{"compound": "Zn4TmLi2", "space_group": "P6_3/mmc", "method": "r²SCAN", "bulk modulus [GPa]": 43}
{"compound": "ordered Ta0.6Nb0.4Ru", "space_group": "P2/m", "system": "shear strain of +2.25% between the [001] and [010] directions", "method": "GGA-PBE", "mean distance to the nearest neighbour [Å]": 2.642, "shortest distance from Nb to its first shell of neighbours [Å]": 2.662, "longest distance from Nb to its first shell of neighbours [Å]": 3.081}